Calculated properties

Ni5AuSn6 (R-3); PBEsol+DMFT; Sommerfeld coefficient γ: 14.08 mJ/(mol K²)
Pd3Se6Te2 (R-3, #148); r²SCAN; distance to the convex hull: 64 meV/atom; cohesive energy: 3.12 eV per atom; density of states at the Fermi level: 0.58 per eV per atom; bare electronic specific heat coefficient γ: 15.0 mJ/(mol K²); mass density: 6.75 g/cc; ΔHf (incl. SOC): -0.202 eV per atom
AsSbSnSr2 (P2_1/m, #11); r²SCAN+rVV10; entropy of lattice vibrations at 50 K: 38.5 J/(mol K); entropy of lattice vibrations at 100 K: 95.0 J/(mol K); entropy of lattice vibrations at 200 K: 171.0 J/(mol K); entropy of lattice vibrations at 298 K: 218.5 J/(mol K); entropy of lattice vibrations at 600 K: 304.5 J/(mol K); entropy of lattice vibrations at 1000 K: 368.0 J/(mol K)
amorphous germanium-tellurium-selenium (50 at.% Ge, 20 at.% Te and 30 at.% Se); r²SCAN+rVV10 (remark: a learned potential made the glass); vibrational contribution to the entropy at 300 K: 5.05 k_B per atom; ZPE: 24.6 meV/atom
Li2Sr6Cr2ON8 (P-1); r²SCAN; heat capacity at constant volume (50 K): 72 J/(mol K); heat capacity at constant volume (100 K): 173 J/(mol K); heat capacity at constant volume (200 K): 300 J/(mol K); heat capacity at constant volume (298 K): 367 J/(mol K); heat capacity at constant volume (600 K): 439 J/(mol K); heat capacity at constant volume (1000 K): 460 J/(mol K)
Ni3AgN (Pm-3m); PBEsol+DMFT; Sommerfeld coefficient γ: 27.040 mJ/(mol K²)
Be2MgP2 (P-3m1, #164); r²SCAN; lowest optical phonon frequency at Γ (imaginary shown as negative): 172.6 cm⁻¹; directionally averaged linear coefficient of thermal expansion (CTE) at 300 K: 10.81 ppm/K; CTE perpendicular to c at 300 K: 9.555 ppm/K; linear thermal expansivity along c at 300 K: 13.34 ppm/K; Grüneisen parameter at 300 K: 1.317; Cp (300 K): 101.00 J/(mol K)
CaPt2Zn3 (Cmcm, #63); r²SCAN; distance to the convex hull: 57 meV/atom; cohesive energy: 3.65 eV per atom; density of states at the Fermi level: 0.30 per eV per atom; bare electronic specific heat coefficient γ: 4.26 mJ/(mol K²); mass density: 9.63 g/cc; ΔHf (incl. SOC): -0.654 eV per atom
BaDyFe4O7 (P1, #1); r²SCAN+U; heat capacity at constant volume (50 K): 65 J/(mol K); heat capacity at constant volume (100 K): 136 J/(mol K); heat capacity at constant volume (200 K): 225 J/(mol K); heat capacity at constant volume (298 K): 268 J/(mol K); heat capacity at constant volume (600 K): 307 J/(mol K); heat capacity at constant volume (1000 K): 318 J/(mol K)
CuGaZn5 (C2/c, #15); r²SCAN; distance to the convex hull: 79 meV/atom; cohesive energy: 1.99 eV per atom; density of states at the Fermi level: 0.21 per eV per atom; bare electronic specific heat coefficient γ: 3.36 mJ/(mol K²); mass density: 7.22 g/cc
La6Mg5Al (Cmmm); r²SCAN; distance to the convex hull: 10 meV/atom; cohesive energy: 3.15 eV per atom; density of states at the Fermi level: 0.98 per eV per atom; bare electronic specific heat coefficient γ: 27.6 mJ/(mol K²); mass density: 4.42 g/cc
Ba3La (P-6m2, #187); r²SCAN; distance to the convex hull: 98 meV/atom; cohesive energy: 2.41 eV per atom; density of states at the Fermi level: 1.13 per eV per atom; bare electronic specific heat coefficient γ: 10.68 mJ/(mol K²); mass density: 4.00 g/cc
Sr2Ti2O5 (Pmmm), on the lattice of Ba2Ti2O5; PBEsol+DMFT; Sommerfeld coefficient γ: 22.284 mJ/(mol K²)
Ag2ScSn3Se6 (C2/m); r²SCAN; distance to the convex hull: 55 meV/atom; cohesive energy: 3.53 eV per atom; density of states at the Fermi level: 0.22 per eV per atom; bare electronic specific heat coefficient γ: 6.2 mJ/(mol K²); mass density: 6.22 g/cc; ΔHf (incl. SOC): -0.631 eV per atom
GaNSiY4 (Cmcm, #63); r²SCAN; distance to the convex hull: 78 meV/atom; cohesive energy: 5.12 eV per atom; density of states at the Fermi level: 0.12 per eV per atom; bare electronic specific heat coefficient γ: 2.03 mJ/(mol K²); mass density: 4.82 g/cc
Y3GaTe2 (C2/m); r²SCAN, harmonic, at constant volume; lattice specific heat at 298 K in the harmonic approximation (r2SCAN): 144.6 J/(mol K)
alpha-alane (AlH3); r²SCAN; heat capacity at constant volume (50 K): 2.4 J/(mol K); heat capacity at constant volume (100 K): 10.0 J/(mol K); heat capacity at constant volume (200 K): 24.8 J/(mol K); heat capacity at constant volume (298 K): 38.0 J/(mol K); heat capacity at constant volume (600 K): 66.4 J/(mol K); heat capacity at constant volume (1000 K): 83.2 J/(mol K) [experiment: heat capacity = 40.2 J/(mol K) (single crystal, 298 K)]
zinc orthostannate (Zn2SnO4) (Cmmm, #65); r²SCAN; heat capacity at constant volume (50 K): 24.5 J/(mol K); heat capacity at constant volume (100 K): 60.2 J/(mol K); heat capacity at constant volume (200 K): 109.2 J/(mol K); heat capacity at constant volume (298 K): 135.8 J/(mol K); heat capacity at constant volume (600 K): 163.1 J/(mol K); heat capacity at constant volume (1000 K): 170.1 J/(mol K)
FLu3O12Se4 (P6_3, #173); r²SCAN; entropy of lattice vibrations at 50 K: 46 J/(mol K); entropy of lattice vibrations at 100 K: 138 J/(mol K); entropy of lattice vibrations at 200 K: 312 J/(mol K); entropy of lattice vibrations at 298 K: 452 J/(mol K); entropy of lattice vibrations at 600 K: 752 J/(mol K); entropy of lattice vibrations at 1000 K: 994 J/(mol K)
CuGaMnTe4 (P4_122, #91); r²SCAN+rVV10; distance to the convex hull: 87 meV/atom; cohesive energy: 3.22 eV per atom; density of states at the Fermi level: 0.24 per eV per atom; bare electronic specific heat coefficient γ: 3.92 mJ/(mol K²); mass density: 6.47 g/cc; ΔHf (incl. SOC): -0.271 eV per atom
CoRh (P-3m1, #164), (10-10)-oriented surface, 4.5 Å film; PBEsol+DMFT; Sommerfeld coefficient γ: 34.42 mJ/(mol K²)
Ba6O2Sn (C2/m, #12); r²SCAN+rVV10; distance to the convex hull: 110 meV/atom; cohesive energy: 3.95 eV per atom; density of states at the Fermi level: 0.38 per eV per atom; bare electronic specific heat coefficient γ: 7.92 mJ/(mol K²); mass density: 4.39 g/cc; ΔHf (incl. SOC): -1.451 eV per atom
Mn8Ru3W (P3m1, #156); r²SCAN; distance to the convex hull: 227 meV/atom; cohesive energy: 4.30 eV per atom; density of states at the Fermi level: 0.79 per eV per atom; bare electronic specific heat coefficient γ: 22.2 mJ/(mol K²); mass density: 10 g/cc; ΔHf (incl. SOC): 0.089 eV per atom
AgF5Zn (P-1, #2); r²SCAN; heat capacity at constant volume (50 K): 38.5 J/(mol K); heat capacity at constant volume (100 K): 81.9 J/(mol K); heat capacity at constant volume (200 K): 128.8 J/(mol K); heat capacity at constant volume (298 K): 149.1 J/(mol K); heat capacity at constant volume (600 K): 167.3 J/(mol K); heat capacity at constant volume (1000 K): 172.2 J/(mol K)